DFT results

trigonal NiPb$_2$F$_6$ (space group P$\bar{3}$m1) by PBEsol+U => unit cell volume 115.5 Å³, number of formula units Z 1
rhombohedral InLi$_2$IO$_6$ (space group R3) by DFT-r2SCAN => volume of the unit cell (hexagonal axes, Z = 3) 318.3 Å³
Ni4VW3O16 (space group P2) by DFT-r2SCAN => cell volume 247.2 Å³, number of formula units Z 1
hexagonal CaO (space group P6$_3$/mmc) by DFT-HSE06 => conventional cell volume (Z = 2) 65.59 Å³
hexagonal ZnCdRb$_2$As$_2$ (space group P$\bar{6}$m2) by BEEF-vdW => volume of the unit cell 197.6 Å³, number of formula units Z 1
monoclinic MgGeO$_3$ (space group C2/m) by DFT-PBE => volume of the conventional unit cell (20 atoms) 226.1 Å³
tetragonal LaAsO$_4$ (space group I4$_1$/a) by DFT-HSE06 => unit cell volume 318.7 Å³, number of formula units Z 4
LaAu2Zn3 (space group P6/mmm) by DFT-PBEsol => cell volume 112.0 Å³, number of formula units Z 1
rock-salt NiO by r2SCAN+U => cell volume (Z = 4) 73.20 Å³
RbBrF2 (space group R-3m) by vdW-DF-cx => unit cell volume (hexagonal axes, Z = 3) 333.5 Å³
tetragonal Cu$_4$Ag$_3$ (space group I4/mmm) by DFT-PBEsol => conventional cell volume (Z = 2) 190.9 Å³
La3ScPt4 (space group P4/mmm) by HSE03 => conventional cell volume 181.5 Å³, number of atoms in the cell 8, volume per atom 22.68 Å³
rhombohedral NbHfC$_2$ (space group R$\bar{3}$m) by DFT (LDA) => volume of the unit cell (hexagonal axes) 137.6 Å³, number of formula units Z 3
Cs3CuRhO5 (space group C2/m) by DFT-PBEsol => volume of the unit cell (Z = 4) 952.4 Å³
tetragonal Ag$_2$WMg (space group P4/nmm) by DFT-r2SCAN => unit cell volume (Z = 20) 1372 Å³
rhombohedral ThYSbP (space group R3m) by DFT-r2SCAN => conventional cell volume (hexagonal axes, Z = 3) 329.0 Å³